DFT results

Within r²SCAN, cubic Mg2NiPt (Fm-3m) is found to have a plasma energy ħω_p of 4.58 eV, a r.m.s. Fermi speed of 5.82 ×10⁵ m/s and a figure of merit ρ_0λ of 16.1 ×10⁻¹⁶ Ω m².
Within r²SCAN, monoclinic Cu2Ag5Au4 (P2/m) is found to have a plasma energy ħω_p of 6.56 eV, a r.m.s. Fermi speed of 10.2 ×10⁵ m/s, a figure of merit ρ_0λ of 12.3 ×10⁻¹⁶ Ω m², a smallest principal plasma frequency of 5.94 eV, a maximum plasma frequency of 7.45 eV and a best-axis ρλ of 8.96 ×10⁻¹⁶ Ω m².
tetragonal AgSe3 (I4/mmm) was studied in r²SCAN, where its plasma energy ħω_p equals 6.03 eV, its r.m.s. Fermi speed equals 11.9 ×10⁵ m/s, its figure of merit ρ_0λ equals 18.0 ×10⁻¹⁶ Ω m², its smallest principal plasma frequency equals 2.64 eV, its maximum plasma frequency equals 7.14 eV and its best-axis ρλ equals 13.5 ×10⁻¹⁶ Ω m².
triclinic MgSi (P-1) was studied in r²SCAN, where its plasma energy ħω_p equals 3.61 eV, its r.m.s. Fermi speed equals 6.29 ×10⁵ m/s, its figure of merit ρ_0λ equals 25.6 ×10⁻¹⁶ Ω m², its smallest principal plasma frequency equals 2.77 eV, its maximum plasma frequency equals 4.58 eV and its best-axis ρλ equals 17.9 ×10⁻¹⁶ Ω m².